Mg5Ga4Bi in P4/mmm; DFT (r2SCAN); Ga 4s partial density of states at the Fermi level per eV per Ga atom 0.11; Ga 4p partial density of states at the Fermi level per eV per Ga atom 0.45; Bi 6s partial density of states at the Fermi level per eV per Bi atom 0.033; Bi 6p partial density of states at the Fermi level per eV per Bi atom 0.50
Nb4Cr5MnFe2 in Amm2; DFT (r2SCAN); Nb 4d partial density of states at the Fermi level per eV per Nb atom 0.76; Cr 3d partial density of states at the Fermi level per eV per Cr atom 0.86; Mn 3d partial density of states at the Fermi level per eV per Mn atom 0.64; Fe 3d partial density of states at the Fermi level per eV per Fe atom 0.76
Cs5IrO6 in C2/m; DFT (r2SCAN); Ir 5d partial density of states at the Fermi level per eV per Ir atom 1.77; O 2p partial density of states at the Fermi level per eV per O atom 0.55
WNiP2 in P63/mmc; DFT (r2SCAN); W 5d partial density of states at the Fermi level per eV per W atom 0.30; Ni 3d partial density of states at the Fermi level per eV per Ni atom 0.30; P 3p partial density of states at the Fermi level per eV per P atom 0.12
K2N3 in Fdd2; r2SCAN+rVV10; N 2p partial density of states at the Fermi level per eV per N atom 0.008
Y5AsP4 in Immm; DFT (r2SCAN); Y 4d partial density of states at the Fermi level per eV per Y atom 0.074; As 4s partial density of states at the Fermi level per eV per As atom 0.00; As 4p partial density of states at the Fermi level per eV per As atom 0.085; P 3p partial density of states at the Fermi level per eV per P atom 0.069
K2NiRh3F12 in R-3m; r2SCAN+U; Ni 3d partial density of states at the Fermi level per eV per Ni atom 0.011; Rh 4d partial density of states at the Fermi level per eV per Rh atom 1.10; F 2p partial density of states at the Fermi level per eV per F atom 0.080
Nb3Ni in Cmmm; DFT (r2SCAN); Nb 4d partial density of states at the Fermi level per eV per Nb atom 0.78; Ni 3d partial density of states at the Fermi level per eV per Ni atom 0.46
Ba2Ca6Pt in Fm-3m; DFT (r2SCAN); Ba 5d partial density of states at the Fermi level per eV per Ba atom 1.22; Ca 3d partial density of states at the Fermi level per eV per Ca atom 0.42; Pt 5d partial density of states at the Fermi level per eV per Pt atom 0.033
HfTiSbAs in P-6m2; DFT (r2SCAN); Hf 5d partial density of states at the Fermi level per eV per Hf atom 0.40; Ti 3d partial density of states at the Fermi level per eV per Ti atom 0.85; Sb 5s partial density of states at the Fermi level per eV per Sb atom 0.005; Sb 5p partial density of states at the Fermi level per eV per Sb atom 0.039; As 4s partial density of states at the Fermi level per eV per As atom 0.001; As 4p partial density of states at the Fermi level per eV per As atom 0.024
Sc5Mg2Pd2Ga in P4/mbm; DFT (r2SCAN); Sc 3d partial density of states at the Fermi level per eV per Sc atom 1.14; Pd 4d partial density of states at the Fermi level per eV per Pd atom 0.059; Ga 4s partial density of states at the Fermi level per eV per Ga atom 0.016; Ga 4p partial density of states at the Fermi level per eV per Ga atom 0.39
NbCrFe in Amm2; DFT (r2SCAN); Nb 4d partial density of states at the Fermi level per eV per Nb atom 0.67; Cr 3d partial density of states at the Fermi level per eV per Cr atom 0.85; Fe 3d partial density of states at the Fermi level per eV per Fe atom 0.61
Ba2NiPt4Ge3 in P-4m2; DFT (r2SCAN); Ba 5d partial density of states at the Fermi level per eV per Ba atom 0.40; Ni 3d partial density of states at the Fermi level per eV per Ni atom 0.84; Pt 5d partial density of states at the Fermi level per eV per Pt atom 0.34; Ge 4s partial density of states at the Fermi level per eV per Ge atom 0.039; Ge 4p partial density of states at the Fermi level per eV per Ge atom 0.54
Ti5TaCo6 in Immm; DFT (r2SCAN); Ti 3d partial density of states at the Fermi level per eV per Ti atom 0.83; Ta 5d partial density of states at the Fermi level per eV per Ta atom 1.03; Co 3d partial density of states at the Fermi level per eV per Co atom 0.23
Sr2BiSnO6 in P21/c; DFT (r2SCAN); Sr 4d partial density of states at the Fermi level per eV per Sr atom 0.014; Bi 6s partial density of states at the Fermi level per eV per Bi atom 0.48; Bi 6p partial density of states at the Fermi level per eV per Bi atom 0.007; Sn 5s partial density of states at the Fermi level per eV per Sn atom 0.025; Sn 5p partial density of states at the Fermi level per eV per Sn atom 0.066; O 2p partial density of states at the Fermi level per eV per O atom 0.20
La2MgAl3 in R-3m; DFT (r2SCAN); La 5d partial density of states at the Fermi level per eV per La atom 0.77; La 4f partial density of states at the Fermi level per eV per La atom 0.084; Al 3p partial density of states at the Fermi level per eV per Al atom 0.33
TaAl in Cmcm; DFT (r2SCAN); Ta 5d partial density of states at the Fermi level per eV per Ta atom 0.74; Al 3p partial density of states at the Fermi level per eV per Al atom 0.16
Pd7Cu4Au in P-3m1; DFT (r2SCAN); Pd 4d partial density of states at the Fermi level per eV per Pd atom 0.79; Cu 3d partial density of states at the Fermi level per eV per Cu atom 0.36; Au 5d partial density of states at the Fermi level per eV per Au atom 0.36
Ba4Ga3Sn in Pmm2; DFT (r2SCAN); Ba 5d partial density of states at the Fermi level per eV per Ba atom 0.58; Ga 4s partial density of states at the Fermi level per eV per Ga atom 0.019; Ga 4p partial density of states at the Fermi level per eV per Ga atom 0.66; Sn 5s partial density of states at the Fermi level per eV per Sn atom 0.007; Sn 5p partial density of states at the Fermi level per eV per Sn atom 0.20
PuFe2GeC in Cmcm; DFT (r2SCAN); Pu 6d partial density of states at the Fermi level per eV per Pu atom 0.35; Pu 5f partial density of states at the Fermi level per eV per Pu atom 2.41; Fe 3d partial density of states at the Fermi level per eV per Fe atom 0.75; Ge 4s partial density of states at the Fermi level per eV per Ge atom 0.013; Ge 4p partial density of states at the Fermi level per eV per Ge atom 0.19; C 2p partial density of states at the Fermi level per eV per C atom 0.13
Rh5PdIn6 in Cmmm; DFT (r2SCAN); Rh 4d partial density of states at the Fermi level per eV per Rh atom 0.81; Pd 4d partial density of states at the Fermi level per eV per Pd atom 0.28; In 5s partial density of states at the Fermi level per eV per In atom 0.030; In 5p partial density of states at the Fermi level per eV per In atom 0.27
Rb2SbBr6 in Fm-3m; r2SCAN+rVV10; Sb 5s partial density of states at the Fermi level per eV per Sb atom 0.77; Sb 5p partial density of states at the Fermi level per eV per Sb atom 0.012; Br 4p partial density of states at the Fermi level per eV per Br atom 0.37
Ba2Ag3InSn4 in P-4m2; DFT (r2SCAN); Ba 5d partial density of states at the Fermi level per eV per Ba atom 0.42; Ag 4d partial density of states at the Fermi level per eV per Ag atom 0.088; In 5s partial density of states at the Fermi level per eV per In atom 0.076; In 5p partial density of states at the Fermi level per eV per In atom 0.16; Sn 5s partial density of states at the Fermi level per eV per Sn atom 0.046; Sn 5p partial density of states at the Fermi level per eV per Sn atom 0.61
Ta3Mo2 in I4/mmm; DFT (r2SCAN); Ta 5d partial density of states at the Fermi level per eV per Ta atom 0.63; Mo 4d partial density of states at the Fermi level per eV per Mo atom 0.89
ZnAl2 in Pnma; DFT (r2SCAN); Zn 3d partial density of states at the Fermi level per eV per Zn atom 0.016; Al 3p partial density of states at the Fermi level per eV per Al atom 0.27
Pd3Pt2Al in Cmmm; DFT (r2SCAN); Pd 4d partial density of states at the Fermi level per eV per Pd atom 0.70; Pt 5d partial density of states at the Fermi level per eV per Pt atom 0.80; Al 3p partial density of states at the Fermi level per eV per Al atom 0.15
YScNi4 in F-43m; DFT (r2SCAN); Y 4d partial density of states at the Fermi level per eV per Y atom 0.31; Sc 3d partial density of states at the Fermi level per eV per Sc atom 0.47; Ni 3d partial density of states at the Fermi level per eV per Ni atom 0.38
Cu7Au3Al4 in C2/m; DFT (r2SCAN); Cu 3d partial density of states at the Fermi level per eV per Cu atom 0.099; Au 5d partial density of states at the Fermi level per eV per Au atom 0.097; Al 3p partial density of states at the Fermi level per eV per Al atom 0.41
Fe2Ni3 in C2/m; DFT (r2SCAN); Fe 3d partial density of states at the Fermi level per eV per Fe atom 0.58; Ni 3d partial density of states at the Fermi level per eV per Ni atom 0.55
HfCoPdGa in F-43m; DFT (r2SCAN); Hf 5d partial density of states at the Fermi level per eV per Hf atom 0.48; Co 3d partial density of states at the Fermi level per eV per Co atom 0.25; Pd 4d partial density of states at the Fermi level per eV per Pd atom 0.21; Ga 4s partial density of states at the Fermi level per eV per Ga atom 0.016; Ga 4p partial density of states at the Fermi level per eV per Ga atom 0.23
CaMgPd6 in P4/mmm; DFT (r2SCAN); Ca 3d partial density of states at the Fermi level per eV per Ca atom 0.16; Pd 4d partial density of states at the Fermi level per eV per Pd atom 0.94
V5Si in Cmmm; DFT (r2SCAN); V 3d partial density of states at the Fermi level per eV per V atom 0.95; Si 3p partial density of states at the Fermi level per eV per Si atom 0.11